orthorhombic CuCoF4 (#65), superlattice with 1/1 periodicity by vdW-DF-cx (remark: doubtful: the run may have ended in a false, metastable or unconverged electronic or spin state) => magnetic moment per atom 0.55 μB per atom
monoclinic UY2Li3S6 (#12) by r2SCAN => enthalpy of formation -1.98 eV/atom
cubic CoMgSb (#216) by r2SCAN-L => electronic density of states near the Fermi level (within about 0.4 eV) 0.924 states/eV per atom
triclinic GaAl3Ca4As4O4 (#1) by PBEsol => cell volume per atom 19.1 Å^3/atom
orthorhombic GaIn5Y2 (#55) by r2SCAN => ρ × λ (worst axis) 14.4 ×10⁻¹⁶ Ω m²
a-Se43As33S24 by r2SCAN+rVV10 (remark: a learned potential made the glass) => constant-volume specific heat (harmonic approximation, 100 K) 0.244 kJ/(kg K), constant-volume specific heat (harmonic approximation, 150 K) 0.297 kJ/(kg K), constant-volume specific heat (harmonic approximation, 200 K) 0.325 kJ/(kg K), constant-volume specific heat (harmonic approximation, 250 K) 0.341 kJ/(kg K), constant-volume specific heat (harmonic approximation, 300 K) 0.350 kJ/(kg K), constant-volume specific heat (harmonic approximation, 400 K) 0.361 kJ/(kg K)
tetragonal CuMgSi (#129) by r2SCAN => VLT (10 nm film) 58 %, spectral width of the indefinite-permittivity range 0.00 eV, avg. Im ε_inter for λ from 800 to 2500 nm 18
orthorhombic pentasodium aluminate (#59) by r2SCAN shifted to the HSE06 gap => static index of refraction (electronic only) 1.56, electronic dielectric constant 2.44, n(589 nm) 1.59, zero-frequency electronic birefringence Δn(0) 0.022, Δn(589 nm) 0.024, Abbe number 29
monoclinic Ba6O3NF2 (#12) by r2SCAN => unscreened Drude plasma energy 2.74 eV, smallest eigenvalue of the unscreened plasma frequency tensor 2.66 eV, lowest volume plasmon energy E_p 1.39 eV, extent of the optically clear region above the plasmon energy 0.74 eV, absorptance averaged over the solar spectrum in the opaque limit 71 %, VLT (10 nm film) 88 %
tetragonal Pt9Pd2Co (#123) by r2SCAN => enthalpy of formation -0.07 eV/atom
trigonal Ac3LiB2O8 (#164) by r2SCAN => ΔE_hull 21 meV/atom, cohesive energy (E_coh) 6.62 eV/atom, density 8.32 g/cm3, formation enthalpy with spin-orbit coupling -3.238 eV/atom
orthorhombic calcium scandate (#63) by evGW0@PBEsol => theoretical VBM–CBM gap 5.31 eV
tetragonal AlCuGeS4 (#82), copper vacancy by r2SCAN with HSE06 band edges => ε(0/-) − E_v 0.24 eV
triclinic Co3Ca5Si4O16 (#2) by r2SCAN+U => valence-band effective DOS at 300 K 1.2e+20 per cm³, energy offset ΔE to the next same-spin valence band 0.12 eV, ΔE to VB top of opposite spin 0.07 eV
rhombohedral PtAl2SrO6 (#148) by HSE06+BSE => binding energy of the first direct exciton 2.677 eV, photon energy of the first optically allowed exciton resonance 3.896 eV, photon energy at which the absorption coefficient reaches 10 μm⁻¹ 3.919 eV
monoclinic glycine silver nitrate(100) surface (#14), outermost layer H (out of CH2), subsurface H, H, C, N, O, CH (out of CH2) and H, from the bulk band edges by r2SCAN+rVV10 => CBM depth below vacuum 1.91 eV
ZnPdAg3 (Cm) by HSE06 (remark: doubtful: it includes the strain energy of another functional's geometry) => enthalpy of formation -0.14 eV/atom
Mo5Ru (P4/mmm) by HSE03 => theoretical VBM–CBM gap 0.00 eV
triclinic C4H14Br4N2Pb(-111) surface (#2), outermost layer Br, subsurface HBr, 4 H, H2Br, H, C, HBr, N and C2NH3 by r2SCAN+rVV10 => azimuthally averaged tensile surface stress 0.0 N/m
orthorhombic Ca2BiO6As (#36) by phonons at Γ and the response to a field (r2SCAN) => static dielectric constant ε_s (AMSET input) 11.8, effective polar optical phonon energy 51 meV
monoclinic AuSbO4 (#9) by r2SCAN => valence-band separation E_v1 − E_v2 0.17 eV
CrMo2S4 (C2/c) by r2SCAN => N_3d(E_F) of Cr in states/(eV·Cr atom) 0.33, N_4d(E_F) of Mo in states/(eV·Mo atom) 0.17, N_3p(E_F) of S in states/(eV·S atom) 0.044
monoclinic InMnLaS3 (#11) by r2SCAN+rVV10 => Mn–S nearest-neighbor distance 2.36 angstrom, In–S nearest-neighbor distance 2.89 angstrom, La–S nearest-neighbor distance 2.90 angstrom
monoclinic NpBa2Cs3O6 (#12) by HSE06 => theoretical VBM–CBM gap 2.72 eV